Computed values

Ge4SnS4Te in R3m by PBEsol => volume of the unit cell (hexagonal axes, 30 atoms) 643.8 Å³
intermetallic Mn3Fe6CoNi5 in Cm by PET-OMat-S (machine-learned potential) => cell volume (Z = 2) 324.8 Å³
BiYO2Br2 in P2_1/m by PBEsol => cell volume V (Z = 2) 250.4 Å³
BaCu in P63/mmc by r²SCAN => conventional cell volume 287.6 Å³, number of atoms in the cell 8
intermetallic MgTaRh2 in P4/mmm by LDA => conventional cell volume 59.44 Å³, number of formula units Z 1, volume per atom 14.86 Å³
calcium iron oxide (Ca2Fe3O8) in C2 by r²SCAN+U => unit cell volume (26 atoms) 309.1 Å³
hafnium platinum sulfide (HfPtS4) in P2/m by MACE-MPA-0+D3(BJ) (machine-learned potential) => conventional cell volume 119.6 Å³, number of atoms in the cell 6
ordered Hf0.5Zr0.5O2 in P4/mmm by PBEsol => volume of the conventional unit cell 64.15 Å³, number of atoms in the cell 6, volume per atom 10.69 Å³
rock-salt LaAs in Fm-3m by PBEsol => unit cell volume (Z = 4) 228.2 Å³
AlLiSi2O6 in C2/c by r²SCANh => conventional cell volume 386.8 Å³, number of formula units Z 4
Rb2VF4 in I4/mmm by r²SCAN+U => cell volume V (14 atoms) 241.1 Å³
rock-salt PbS by PBEsol => unit cell volume (Z = 4) 205.0 Å³, volume per atom 25.63 Å³
strontium zinc lead telluride (SrZn2PbTe4) in P2/m by SevenNet-l3i5 (machine-learned potential) => unit cell volume 247.6 Å³, number of formula units Z 1
titanium vanadium oxide (TiVO3) in R3c by PBE+U => unit cell volume (hexagonal axes) 320.7 Å³, number of formula units Z 6
Ca2SrSiCl2 in Immm by PBEsol (remark: doubtful: it relaxed to a cell whose proportions differ from the given one's by over 8%) => unit cell volume 321.4 Å³, number of formula units Z 2, volume per atom 26.78 Å³
lanthanum iridium telluride (La2IrTe) in R-3m by r²SCAN+rVV10 => conventional cell volume (hexagonal axes) 358.6 Å³, number of formula units Z 3, volume per atom 29.88 Å³
Rh3Te2 in Cmcm by r²SCAN => cell volume V 360.6 Å³, number of formula units Z 4, volume per atom 18.03 Å³
vanadium nickel ruthenium silicide (V2NiRu7Si6) in Fmm2 by PET-OMat-S (machine-learned potential) => cell volume (64 atoms) 815.3 Å³
NbMg2O2F3 in P2/m by r²SCAN => cell volume V (32 atoms) 351.0 Å³, volume per atom 10.97 Å³
Li2AuGe in F-43m by r²SCAN+rVV10 => unit-cell volume (16 atoms) 232.6 Å³, volume per atom 14.54 Å³
titanium chromium nitride (Ti4CrN5) in I4/mmm by MACE-MPA-0 (machine-learned potential) => unit-cell volume (20 atoms) 187.7 Å³
chalcopyrite CuBSe2 by MACE-MPA-0 (machine-learned potential) => volume of the conventional unit cell 282.0 Å³, number of atoms in the cell 16
Zr2BTe in R-3m by HSE12s => unit cell volume (hexagonal axes) 231.1 Å³, number of atoms in the cell 12, volume per atom 19.26 Å³
cadmium zinc bromide (Cd3ZnBr8) in R-3m by r²SCAN+rVV10 => cell volume (hexagonal axes) 1005 Å³, number of formula units Z 3
Fe2Ba4Se4I5 in I4/m by r²SCAN => volume of the conventional unit cell 1054 Å³, number of formula units Z 2
intermetallic ScAu3 in Pmmn by WC => unit cell volume 141.2 Å³, number of formula units Z 2, volume per atom 17.65 Å³
cesium sodium chromium bromide (Cs3NaCr2Br9) in P-3m1 by r²SCAN+U+rVV10 => volume of the conventional unit cell (15 atoms) 462.0 Å³
intermetallic MgPd2Cu in Fm-3m by MS0 => unit cell volume 223.4 Å³, number of atoms in the cell 16
tin strontium titanium oxide (SnSrTi2O6) in Amm2 by r²SCAN => conventional cell volume 247.1 Å³, number of formula units Z 2, volume per atom 12.35 Å³
thallium barium copper oxide (TlBa2CuO5) in P4/mmm by r²SCAN => volume of the conventional unit cell 138.1 Å³, number of atoms in the cell 9
zirconium iron germanide (ZrFe3Ge2) in P6/mmm by r²SCAN => volume of the unit cell 87.54 Å³, number of formula units Z 1, volume per atom 14.59 Å³
tetragonal BaTiO3 in P4mm by PBE => unit-cell volume (Z = 1) 67.56 Å³